DFT results

When a β-molybdenum digermanide(101) slab (outermost layer Ge, subsurface Mo) is calculated with r2SCAN, the surface energy per unit area is 1.64 J/m².
When an Ag₆Pb₃ZnFe₂S₁₂(116) slab in I4̄ is calculated with r2SCAN, the surface energy per unit area is 0.34 J/m².
When a La₃Cu₄As₄O₂(107) slab in I4/mmm is calculated with r2SCAN, the surface energy per unit area is 0.70 J/m².
When a Co₃PtNi₃(0001) slab in P6₃/m (d_slab = 10.2 Å) is calculated with r²SCAN+rVV10 (remark: doubtful: it includes the strain energy of another functional's geometry), the surface energy per unit area is 2.40 J/m².
We ran r2SCAN on the (001) surface of Mn6FeCo5 in Immm (17.8 Å film) (remark: doubtful) and found that its surface energy per unit area is 2.89 J/m².
We ran r2SCAN on a stannite Cu₂HgGeS₄(100) slab (d_slab = 13.6 Å) and found that its surface energy per unit area is 0.70 J/m².
When the (101) surface of PrY7V8O32 in I-4 is calculated with r2SCAN, the surface energy per unit area is 1.13 J/m².
When the (10-17) surface of Co4Ni3 in R-3m is calculated with r²SCAN+rVV10, the surface energy per unit area is 2.60 J/m².